Calculated properties

crystal; symmetry; theory; remark; result; measured
MoGaB; Cmcm; DFT-r2SCAN; -; average interband dielectric loss factor ε″ over the 800–2500 nm band 20; -
HgCl2; P3m1; PET-OMat-S (machine-learned potential); doubtful: it includes the strain energy of another functional's geometry; formation energy from the elements -0.7 eV/atom; HgCl2 (Pnma): formation enthalpy -53.4 kcal/mol (291 K)
ZnMnO3; R-3; r²SCAN+U; -; "300 K effective density of valence-band states N_V 3.5e+20 cm⁻³; energy separation to the next valence band of the same spin 0.16 eV; ΔE to VB top of opposite spin 0.42 eV"; -
Li2YbTaF8; I-4; DFT-r2SCAN; -; net magnetization 0.1 Bohr magnetons per atom; -